First-principles data

| crystal | space group | system | functional | remark | result |
|---|---|---|---|---|---|
| Mg2RhAu | Fm-3m, cubic | - | DFT-r2SCAN | - | unscreened plasma energy of free electrons 6.67 eV; lowest plasmon 10.86 eV; plasmonic quality −ε1/ε2 at 633 nm 0.75; sunlight absorbed by an opaque piece 32 %; daylight through a 10 nm film 38 %; mean interband ε2 from 800 to 2500 nm 15 |
| C15H8ClNO2 | P-1, triclinic | - | r2SCAN+rVV10 | - | electrons per atom (filled shells, C 2p) 2.7; band centre from the valence band top (filled shells, C 2p) -5.55 eV; electrons per atom (filled shells, H 1s) 0.7; band centre from the valence band top (filled shells, H 1s) -6.48 eV; electrons per atom (filled shells, O 2p) 4.4; band centre from the valence band top (filled shells, O 2p) -4.89 eV |
| Ba3MgNb2O9 | P-3m1 | (0001) surface, ending in half a plane of Mg over BaO3 | DFT-r2SCAN | - | empty surface states below conduction bottom 0.22 eV; tensile surface stress averaged over directions -1.5 N/m |
| carbon diselenide (CSe2) | P4_2/mnm, tetragonal | at 2 gigapascals | r2SCAN+rVV10 | - | mean electron effective mass 0.69 electron masses |
| TaVSSe3 | P3m1, trigonal | - | LDA (VWN) | - | net magnetic moment 0.0 μB per atom |
| iron tetrafluoride (FeF4) | I-42m, tetragonal | - | HSE06+D3(BJ) | - | largest spin moment on one atom 3.188 μB |
| PbUZrO6 | P-31c | - | r2SCAN shifted to the HSE06 gap | - | onset of direct absorption at 1 per μm 3.35 eV; computed onset above band gap 0.27 eV; onset of direct absorption at 10 per μm 4.09 eV; direct absorption at 589 nm 0.00 per μm; efficiency of an ideal solar cell 0.5 μm thick by direct absorption 2.0 % |
| TiPd3Si8 | Pm-3m, cubic | using the NiPd3Si8 cell parameters | DFT-r2SCAN | without LO-TO splitting | highest zone-center phonon frequency 435 cm⁻¹ |
| Nb3V3B4 | Amm2, orthorhombic | - | DFT-r2SCAN | - | plasma frequency 4.04 eV; rms Fermi velocity 4.66 ×10⁵ m/s; resistivity times mean free path 14.8 ×10⁻¹⁶ Ω m²; lowest plasma frequency 3.74 eV; highest plasma frequency 4.58 eV; resistivity times mean free path along best axis 11.9 ×10⁻¹⁶ Ω m² |
| ZnNiPuO6 | C2/c, monoclinic | - | r2SCAN+U | - | electron density of states mass 11 m_e; effective density of conduction states at 300 K 8.8e+20 per cm³; distance to the next conduction band of its spin 0.00 eV; hole mass 8.4 m_e; hole density of states mass 11 m_e; effective density of valence states at 300 K 9.2e+20 per cm³ |
| Li4FeSnO6 | C2, monoclinic | - | r2SCAN+U shifted to the HSE06 gap | - | refractive index at long wavelengths 2.18; electronic permittivity 4.75; refractive index at 589 nm 2.12; birefringence at long wavelengths 0.221; birefringence at 589 nm 0.746; onset of direct absorption at 1 per μm 1.74 eV |
| Na8SeO3 | Pm-3m, cubic | - | PET-OMAD-S (machine-learned potential) | - | shear modulus (Hill average) 21.43 GPa; Young's modulus (Hill average) 54.00 GPa; highest zone-centre vibration of the computed cell 325.6 cm⁻¹; Poisson's ratio (Hill average) 0.260; longitudinal speed of sound in a polycrystal 5.114 km/s; transverse speed of sound in a polycrystal 2.913 km/s |
| OsSbSe | P21/c | I on Se's site | r2SCAN with HSE06 band edges | - | emission width at 300 K (hole capture at charge 0) 0.27 eV |
| SrAlSb | Pnma, orthorhombic | - | r2SCAN+rVV10 | - | colour CIELAB (L*) 74; colour CIELAB (a*) 1; colour CIELAB (b*) -2; colour CIELAB (C*) 2 |
| Cs3Cu2SnBr9 | P-3m1, trigonal | - | r2SCAN+rVV10 | - | mean Bader basin volume (Cs) 35.8 Å³; mean Bader basin volume (Cu) 12.6 Å³; mean Bader basin volume (Sn) 17.5 Å³; mean Bader basin volume (Br) 33.5 Å³ |
| Ca4SiN4 | P21/c | electrons | r2SCAN + spin-orbit coupling | - | Seebeck coefficient at 300 K (doping 1e+18 per cm³) -415 μV/K; Seebeck coefficient at 300 K (doping 1e+19 per cm³) -224 μV/K; Seebeck coefficient at 300 K (doping 1e+20 per cm³) -77 μV/K |
| Ba2BiScO6 | Fm-3m, cubic | conduction electrons | r2SCAN + spin-orbit coupling | - | Seebeck coefficient at 300 K (doping 1e+18 per cm³) -513 μV/K; Seebeck coefficient at 300 K (doping 1e+19 per cm³) -317 μV/K; Seebeck coefficient at 300 K (doping 1e+20 per cm³) -141 μV/K; Seebeck coefficient at 300 K (doping 1e+21 per cm³) -41 μV/K |
| BaPb2Te3 | P-3m1, trigonal | - | HLE17 | - | computed band gap 1.7 eV |
| Y6Pd2O | P2_1/c, monoclinic | - | DFT-r2SCAN | - | magnetisation 0.059 T; spin polarisation at Fermi level -1 % |
| zinc molybdate (ZnMoO4) | C2/c, monoclinic | conduction electrons | r2SCAN + spin-orbit coupling | - | highest power factor over relaxation time (300 K) 9.4 ×10¹⁰ W/(m K² s); highest power factor over relaxation time (600 K) 20 ×10¹⁰ W/(m K² s); highest power factor over relaxation time (900 K) 27 ×10¹⁰ W/(m K² s) |
| Sc2PdPtGa4 | Amm2, orthorhombic | - | DFT-r2SCAN | - | resistivity times mean free path along worst axis 19.7 ×10⁻¹⁶ Ω m² |
| cesium hexafluorohafnate (Cs2HfF6) | P-3m1, trigonal | - | DFT-HSE06 | - | electronic permittivity 2.18; refractive index 1.48; birefringence 0.022; reflectance below the gap 0.037; electronic polarisability 11.8 Å³ per formula unit |
| Rb2PdC2 | P-3m1 | - | DFT-r2SCAN | - | vibrational free energy (50 K) 53 meV/atom; vibrational free energy (100 K) 47 meV/atom; vibrational free energy (200 K) 23 meV/atom; vibrational free energy (298 K) -11 meV/atom; vibrational free energy (600 K) -152 meV/atom; vibrational free energy (1000 K) -395 meV/atom |
| CsMo(SO4)2 | P-3, trigonal | - | r2SCAN+U | - | electrons per atom (filled shells, O 2p) 4.9; band centre from the valence band top (filled shells, O 2p) -4.08 eV |
| MgCd2ZnO4 | C2/m, monoclinic | - | HISS | - | computed smallest direct gap 3.309 eV |
| Th2Fe17H3 | R-3m, rhombohedral | - | DFT-r2SCAN | - | density 8.63 g/cm³ |
| MoTe2/HfNBr heterobilayer | - | - | r2SCAN+rVV10 with HSE06 band edges | this method failed a lab check: barrier for holes | hole barrier from the lower sheet into the upper -1.97 eV |
| Sr2RhZrO6 | Fm-3m | - | DFT-r2SCAN | - | states at the Fermi level per eV per atom of its element (Sr 4d) 0.046; states at the Fermi level per eV per atom of its element (Rh 4d) 1.78; states at the Fermi level per eV per atom of its element (Zr 4d) 0.025; states at the Fermi level per eV per atom of its element (O 2p) 0.21 |
| silver copper sulfide (AgCuS) | Pnma, orthorhombic | cobalt on the copper site (CoCu) | r2SCAN with HSE06 band edges | - | zero phonon line (electron capture at charge +1) 0.80 eV; relaxation energy (electron capture at charge +1) 0.16 eV; mean phonon energy (electron capture at charge +1) 19 meV; lower bound on the Huang Rhys factor (electron capture at charge +1) 8.3; classical barrier to nonradiative capture (electron capture at charge +1) 0.64 eV; emission peak if radiative (electron capture at charge +1) 0.64 eV |
| HP-bismuth oxide | - | (10-10) face | band alignment in G0W0 (on r2SCAN's bands) | - | surface ionisation energy by G0W0 6.36 eV; surface electron affinity by G0W0 3.61 eV; margin for making hydrogen at pH 7 by G0W0 0.41 eV; margin for making oxygen at pH 7 by G0W0 1.10 eV; limiting margin for splitting neutral water by G0W0 at the most stable face 0.41 eV |
| Ag2SnF6 | P4_2/mnm, tetragonal | - | r2SCAN + spin-orbit coupling | - | valence spin splitting 0.00 meV; valence spin splitting coefficient α 0.00 eV Å; conduction spin splitting 0.00 meV; conduction spin splitting coefficient α 0.00 eV Å |
| La2FeCdO6 | R-3 | - | DFT-HSE06 | doubtful: the run may have ended in a false, metastable or unconverged electronic or spin state | computed band gap 2.3 eV |